DFT results

In2Ge2O7(10-1) (C2/m) by DFT (r2SCAN) → γ_surf 1.16 J/m²
Na4Cu6Mg2As4S13(110) (I-42m) by DFT (r2SCAN) → γ_surf 0.35 J/m²
Hf3W3N(331) (Fd-3m) by DFT (r2SCAN) → γ_surf 2.72 J/m²
KTlSc4Te8(001) (C2/m) by DFT (PBEsol) → γ_surf 0.14 J/m²
SOF2(100) (P21) by r2SCAN+rVV10 → γ_surf 0.10 J/m²
ordered HgSn0.5Si0.5P2(101) (I-4) by r2SCAN+rVV10 (remark: may be polar) → γ_surf 0.78 J/m²
Y3In2Ga3O12 garnet(100) by DFT (r2SCAN) (remark: may be polar) → γ_surf 2.02 J/m²
AgHf7O16 (P1), (110) surface by DFT (r2SCAN) → γ_surf 1.27 J/m²
MoN2(111) (Fd-3m) by r2SCAN+rVV10 → γ_surf 1.09 J/m²
Hf2Al3(151) (Fdd2) by DFT (r2SCAN) → γ_surf 1.91 J/m²
TiNi6Ge(111) (Fm-3m), spin-unpolarized by DFT (r2SCAN) → γ_surf 2.08 J/m²
MgRuGe(101) (Pnma) by r2SCAN+rVV10 → γ_surf 1.44 J/m²
In3CrF6(11-20) (R-3) by r2SCAN+U (remark: perhaps lowered by a distortion) → γ_surf 0.18 J/m²
Ca2Au10Bi3(10-11) (R3m) by r2SCAN+rVV10 (remark: perhaps lowered by a distortion) → γ_surf 1.02 J/m²
Sc5SiTe5(101) (C2/m) by DFT (r2SCAN) → γ_surf 0.49 J/m²
Sc2GeO5(110) (C2/c), terminated by O over Ge by DFT (r2SCAN) → γ_surf 1.04 J/m²